{"formula": "LuInO₃ (lutetium indium oxide)", "sg": "Pnma, orthorhombic", "xc": "r2SCAN meta-GGA", "shear modulus [GPa]": 62.8, "Young's modulus [GPa]": 167, "Poisson ratio": 0.33, "density [g/cm³]": 8.90, "hydrostatic bulk modulus [GPa]": 156, "universal anisotropy index": 0.73, "measured": "LuInO3 (P63cm): density 8.3 g/cm³"}
{"formula": "Ag7Au2In2", "sg": "C2/m", "xc": "r2SCAN meta-GGA", "colour CIELAB (L*)": 93, "colour CIELAB (a*)": -1, "colour CIELAB (b*)": 7, "colour CIELAB (C*)": 7}
{"formula": "Ca-Sc-Mg compound Ca₅ScMg₆", "sg": "Immm, orthorhombic", "xc": "r2SCAN meta-GGA", "volume [Å³/atom]": 30}
{"formula": "Ti-Zn-In compound Ti₆ZnIn₅", "sg": "Cmmm, orthorhombic", "xc": "r2SCAN meta-GGA", "Curie temperature [K]": 206, "mean field temperature [K]": 345, "magnon bandwidth [meV]": 469}
{"formula": "AgPS3", "sg": "C2/m", "case": "electrons", "xc": "r2SCAN + spin-orbit coupling", "Seebeck coefficient at 300 K (doping 1e+18 per cm³) [μV/K]": -551, "Seebeck coefficient at 300 K (doping 1e+19 per cm³) [μV/K]": -354, "Seebeck coefficient at 300 K (doping 1e+20 per cm³) [μV/K]": -168, "Seebeck coefficient at 300 K (doping 1e+21 per cm³) [μV/K]": -50}
{"formula": "BiVO₄ (bismuth vanadium oxide)", "sg": "Cmcm, orthorhombic", "xc": "r2SCAN meta-GGA", "mean Bader basin volume (Bi) [Å³]": 18.0, "mean Bader basin volume (V) [Å³]": 7.8, "mean Bader basin volume (O) [Å³]": 17.3}
{"formula": "Ga₂Mg₃O₁₈Te₄", "sg": "P321, trigonal", "xc": "r2SCANh", "theoretical least direct gap [eV]": 3.10, "theoretical band gap with spin-orbit coupling [eV]": 3.05, "density [g/cm³]": 5.75, "energy above competing phases [meV/atom]": 41}
{"formula": "Ni-Ag-In compound NiAg₃In₆", "sg": "P3m1, trigonal", "case": "neutral vacancy on the In sublattice (V(In)) (next to 2 Ag, 6 In and 3 Ni), 30-atom supercell, elemental reference states", "xc": "WC", "remark": "doubtful: it includes the strain energy of another functional's geometry", "defect formation energy [eV]": 0.2}
{"formula": "TlNdTe₂ (thallium neodymium telluride)", "sg": "R3̄m, rhombohedral", "case": "temperature: 300", "xc": "Boltzmann equation in r2SCAN+rVV10", "mean lattice thermal conductivity at 300 K by the Boltzmann equation in r2SCAN [W/(m K)]": 1.27, "lattice thermal conductivity in its worst direction at 300 K by the Boltzmann equation in r2SCAN [W/(m K)]": 1.15, "ratio of the best direction's lattice thermal conductivity to the worst's at 300 K by the Boltzmann equation in r2SCAN": 1.15, "mean width of the phonons, as a share of their frequency, in r2SCAN with dispersion forces at 300 K [%]": 3.4, "share of the lattice thermal conductivity that is tunnelling between modes at 300 K by the Boltzmann equation in r2SCAN [%]": 5.66}
{"formula": "AuTl8", "sg": "I4/mmm", "case": "(301) surface", "xc": "DFT (PBEsol)", "surface energy [J/m2]": 0.3}
{"formula": "NaNiO₂ (sodium nickel oxide)", "sg": "Pmmn, orthorhombic", "case": "(100)-oriented surface, 5.6 Å thick", "xc": "HSE12", "remark": "doubtful: this k-mesh is coarse for a metal", "surface ionization energy [eV]": 5.3}
{"formula": "Cs₂EuCl₄ (cesium europium chloride)", "sg": "I4/mmm, tetragonal", "xc": "r2SCAN+rVV10", "energy of formation [eV/atom]": -2.5}
{"formula": "Na-Mg-In compound Na₂MgIn", "sg": "F4̄3m, cubic", "xc": "r2SCAN meta-GGA", "permittivity at 633 nm (ε1)": -14, "permittivity at 633 nm (ε2)": 40}
{"formula": "Ba₂C₆CaN₆O₆", "sg": "R3̄, rhombohedral", "case": "vacancy on the O sublattice (V(O))", "xc": "DD-RSH-CAM", "remark": "further charges may be stable", "transition level above valence band (-1/-2) [eV]": 7.35, "transition level below conduction band (-1/-2) [eV]": 0.46}
{"formula": "InN₂SbSc₄", "sg": "P6̄m2, hexagonal", "xc": "r2SCAN meta-GGA", "interband ε2 (0.5 eV)": 44, "interband ε2 (0.75 eV)": 45, "interband ε2 (1 eV)": 52, "interband ε2 (1.25 eV)": 27, "interband ε2 (1.5 eV)": 19, "interband ε2 (2 eV)": 10}
{"formula": "Pd3PtCu12", "sg": "P4/mmm", "xc": "r2SCAN meta-GGA", "unscreened plasma energy of free electrons [eV]": 6.78, "plasmonic quality −ε1/ε2 at 633 nm": 0.65, "sunlight absorbed by an opaque piece [%]": 32, "daylight through a 10 nm film [%]": 28, "width of hyperbolic range [eV]": 0.00, "mean interband ε2 from 800 to 2500 nm": 18}
{"formula": "MgIn3Sn4", "sg": "P4/mmm", "xc": "r2SCAN meta-GGA", "mean Bader basin volume (Mg) [Å³]": 7.9, "mean Bader basin volume (In) [Å³]": 25.1, "mean Bader basin volume (Sn) [Å³]": 31.2}
{"formula": "CuAl₂Cr₃Se₈ (copper aluminum chromium selenide)", "sg": "R3m, rhombohedral", "xc": "r2SCAN meta-GGA", "electron density of states mass [m_e]": 3.0, "effective density of conduction states at 300 K [per cm³]": 1.3e+20, "distance to the next conduction band of its spin [eV]": 0.03, "hole mass [m_e]": 1.2, "hole density of states mass [m_e]": 2.0, "effective density of valence states at 300 K [per cm³]": 7e+19}
{"formula": "Ba₃In₂P₄ (barium indium phosphide)", "sg": "C2/c, monoclinic", "case": "vacancy on the P sublattice (V(P)), 8f site at (0.16, 0.09, 0.57), most favorable growth conditions for the defect", "xc": "r2SCAN+rVV10 with HSE06 band edges", "formation energy with Fermi level in mid gap [eV]": 1.31}
{"formula": "BaPS₄Tl", "sg": "P2₁/m, monoclinic", "xc": "r2SCAN+rVV10", "energy above hull [meV/atom]": 0.0, "cohesive energy [eV/atom]": 4.05, "density [g/cm³]": 4.45, "formation energy with spin-orbit coupling [eV/atom]": -1.111}
{"formula": "Ca2Al2Sn2O9", "sg": "Pbcn", "case": "Al on Sn's site, in the growth that favours it most", "xc": "r2SCAN with HSE06 band edges", "formation energy with Fermi level at valence band top (charge -1) [eV]": 3.43}
{"formula": "Ba-Au-Zn compound BaAuZn₃", "sg": "I4mm, tetragonal", "xc": "r2SCAN meta-GGA", "field gradient Vzz (Ba) [×10²¹ V/m²]": 2.07, "field gradient's asymmetry (Ba)": 0.00, "quadrupole coupling size (Ba) [MHz]": 11.8, "highest NQR line (Ba) [MHz]": 5.90}
{"formula": "La-Mg-Sn compound LaMg₆Sn₆", "sg": "Immm, orthorhombic", "xc": "r2SCAN meta-GGA", "unscreened plasma energy of free electrons [eV]": 3.44, "least unscreened plasma energy over polarisations [eV]": 2.81, "lowest plasmon [eV]": 12.87, "plasmonic quality −ε1/ε2 at 633 nm": 0.15, "sunlight absorbed by an opaque piece [%]": 35, "daylight through a 10 nm film [%]": 16}
{"formula": "Na2UF8", "sg": "I4/mmm", "xc": "LAK", "hole mass (harmonic mean over directions) [m_e]": 4.312}